Computed values

1. Mg2Ca3P8 [C2/m]: r2SCAN+rVV10 volume of the conventional unit cell 528.3 Å³, number of formula units Z 2